Bi4Au2YLa (No. 99) was studied in r2SCAN+rVV10, where its unscreened Drude plasma energy equals 4.39 eV, its minimum unscreened plasma energy over polarizations equals 2.96 eV, its lowest plasmon frequency equals 12.27 eV, its −Re(ε)/Im(ε) at a wavelength of 633 nm equals 0.19, its αs (opaque sample) equals 37 % and its visible light transmittance of a 10 nm film equals 18 %.

A Se vacancy in In2Ag2SeS3 (No. 5) (in the growth that favours it most) was studied in r2SCAN+rVV10 with HSE06 band edges (remark: further charges may be stable), where its formation energy with the Fermi level at midgap equals 1.75 eV.

Al2RhRu (No. 123) was studied in r²SCAN, where its ħω_p equals 6.18 eV, its rms Fermi velocity ⟨v_F²⟩^(1/2) equals 8.31 ×10⁵ m/s, its product of resistivity and mean free path equals 11.1 ×10⁻¹⁶ Ω m², its plasma frequency along the direction where it is lowest equals 5.97 eV, its highest plasma frequency ωp in any direction equals 6.28 eV and its best-axis ρλ equals 11.0 ×10⁻¹⁶ Ω m².

PaBi3Na3Te8 (No. 166) was studied in r2SCAN+rVV10, where its net magnetization equals 0.00 μ_B/atom.